Formula, Symmetry, System, Method, Harmonic heat capacity at 298 K by r2SCAN [J/(mol K)]
Al2PtLi, "Fm-3m, No. 225", -, "r2SCAN, harmonic, at constant volume", 86.0
WMg2Te2Cl4, "R3m, No. 160", -, "r2SCAN+rVV10, harmonic, at constant volume", 207.9
1T-TiSeS, -, -, "r2SCAN+rVV10, harmonic, at constant volume", 69.0
Ni3Sb, "Pmmn, No. 59", -, "r2SCAN, harmonic, at constant volume", 94.4
PI3 (phosphorus triiodide), "P2_13, No. 198", -, "r2SCAN+rVV10, harmonic, at constant volume", 95.2
Al3RhSc2, "R-3m, No. 166", -, "r2SCAN, harmonic, at constant volume", 135.0
LaNiO3, R-3c, -, "r2SCAN, harmonic, at constant volume", 103.0
IrKTe2, "P-3m1, No. 164", element: Te, "r2SCAN+rVV10, harmonic, at constant volume", 96.4